Simulation summary

TaFe6Al5 [P2/m] by DFT-r2SCAN -> states at Fermi level with spin-orbit coupling 0.51 per eV per atom, cohesive energy with spin-orbit coupling 4.62 eV/atom
TaNi2Te3 [P21/m] by r2SCAN+rVV10 -> states at Fermi level with spin-orbit coupling 0.38 per eV per atom
Pb6S5 [C2/m] by r2SCAN+rVV10 -> states at Fermi level with spin-orbit coupling 0.11 per eV per atom
Y2Pt3InSi4 [P-4m2] by DFT-r2SCAN -> states at Fermi level with spin-orbit coupling 0.27 per eV per atom
Sc2PdAu [P4/mmm] by DFT-r2SCAN -> states at Fermi level with spin-orbit coupling 0.62 per eV per atom
HfZr2Ir2In3 [Amm2] by DFT-r2SCAN -> states at Fermi level with spin-orbit coupling 0.32 per eV per atom
Ba2CaMg3Sn4 [P-4m2] by DFT-r2SCAN -> states at Fermi level with spin-orbit coupling 0.32 per eV per atom
La2AuTe4 [P21/m] by r2SCAN+rVV10 -> states at Fermi level with spin-orbit coupling 0.13 per eV per atom
TiW5Cr6 [Immm] by DFT-r2SCAN -> states at Fermi level with spin-orbit coupling 0.46 per eV per atom, cohesive energy with spin-orbit coupling 5.18 eV/atom
MnRhTe [F-43m] by DFT-r2SCAN -> states at Fermi level with spin-orbit coupling 0.44 per eV per atom
Y4Ag3Au2 [P-3m1] by DFT-r2SCAN -> states at Fermi level with spin-orbit coupling 0.70 per eV per atom
HfZr2Ni2Pd2Sb4 [Pm] by DFT-r2SCAN -> states at Fermi level with spin-orbit coupling 0.27 per eV per atom
Zr4Ir3Pd [Pm] by DFT-r2SCAN -> states at Fermi level with spin-orbit coupling 0.74 per eV per atom
ordered Zr1.5Ti0.5Sb [Immm] by DFT-r2SCAN -> states at Fermi level with spin-orbit coupling 0.35 per eV per atom
HfTi2Mo [P4/mmm] by DFT-r2SCAN -> states at Fermi level with spin-orbit coupling 1.56 per eV per atom
Ti4TaRu5 [P4/mmm] by DFT-r2SCAN -> states at Fermi level with spin-orbit coupling 0.30 per eV per atom, cohesive energy with spin-orbit coupling 6.42 eV/atom
TlCoPaSe3 [Cmcm] by r2SCAN+rVV10 -> states at Fermi level with spin-orbit coupling 0.22 per eV per atom
ScTa2B6 [P6/mmm] by DFT-r2SCAN -> states at Fermi level with spin-orbit coupling 0.20 per eV per atom, cohesive energy with spin-orbit coupling 7.12 eV/atom
Mg14ZnSb [P-6m2] by DFT-r2SCAN -> states at Fermi level with spin-orbit coupling 0.34 per eV per atom
AmNi2GeP [I4mm] by DFT-r2SCAN -> states at Fermi level with spin-orbit coupling 0.81 per eV per atom
TaTe4 [P4/mcc] by r2SCAN+rVV10 -> states at Fermi level with spin-orbit coupling 0.29 per eV per atom
TbPdTl [P-62m] by DFT-r2SCAN -> states at Fermi level with spin-orbit coupling 0.72 per eV per atom
SrPdPt [Imma] by DFT-r2SCAN -> states at Fermi level with spin-orbit coupling 0.55 per eV per atom
TlAg2TeBr8 [P2/m] by r2SCAN+rVV10 -> states at Fermi level with spin-orbit coupling 0.16 per eV per atom